First-principles data

[r2SCAN+U] F₁₁K₃Mn₃Rb (space group Amm2, no. 38): unit-cell volume (36 atoms) = 578.9 Å³